DFT results

CsLuMgSe3 [Cmcm] | r2SCAN+rVV10 | formation energy per atom -1.8 eV atom⁻¹
alpha-quartz SiO₂, arsenic substitutional on silicon complexed with a zirconium substitutional on silicon | PBE0 | association energy for As_Si• + Zr_Si× -> (As_Si-Zr_Si)• (positive means attraction) 0.25 eV
La₂SbS₅ [Pbam] | DFT-r2SCAN | incompressibility 77 GPa
C8H8N8S2Zn [P-1] | DFT-HSE06 | calculated bandgap 4.8 eV
CuAg₂O₄ [P1̄] | Meep, on r2SCAN+U | extinction ratio of the wire-grid polariser at a wavelength of 365 nm 18.6 dB | wire-grid transmittance T at λ = 365 nm 63 %
InSe(0001) (P6₃/mmc) on rhombohedral La₂GeI₂(0001) | r2SCAN+rVV10 | work of separation per unit area 0.19 J m⁻² | shortest nearest-neighbour distance across the interface 3.77 Å | interface dipole Δ 0.02 eV
Ca3Pt4Sn4 [I-43m], 119Sn Mössbauer spectrum | DFT-r2SCAN | δ(Sn) relative to CaSnO₃ or SnO₂ 1.68 mm/s | quadrupole splitting ΔE_Q of Sn 1.55 mm/s | electric field gradient V_zz at Sn -18.7 ×10²¹ V/m² | electric field gradient asymmetry η at the tin nucleus 0.00
Al₇Cu₅Mg [Imm2] | DFT-r2SCAN | perceptual lightness L* 87 | a* -3 | b* value -3 | chroma (C*_ab) 4
Ba2PtAu3Sb4 [P-4m2] | r2SCAN+rVV10 | average interband ε₂ between 800 and 2500 nm 32
HfO₂ [Pca2₁], strontium substitutional on hafnium complexed with a titanium substitutional on hafnium | DFT-HSE06 (remark: the host may rearrange around Sr_Hf–Ti_Hf(0)) | association energy for neutral defects (positive means attraction) 0.73 eV
PdRu₃Zr₂Si₃ [Amm2] | DFT-PBEsol | formation energy per atom -0.8 eV atom⁻¹
In₅NiMg₈ [I4̄] | DFT-r2SCAN | imaginary part of the interband dielectric function at 3 eV 6.7 | imaginary part of the interband dielectric function at 5 eV 1.5
SnPt₃Sb₂ [Cmcm] | DFT-PBEsol | formation energy per atom -0.5 eV atom⁻¹
GeO [Imm2], at 1 GPa | r2SCAN+rVV10 | volume per atom 18 Å3/atom
ZnPtSr [Pnma], (1 0 1)-oriented surface | DFT-r2SCAN | work function φ 2.4 eV
Al₃InBN₅ [Cm] | r2SCANh | calculated bandgap 3.4 eV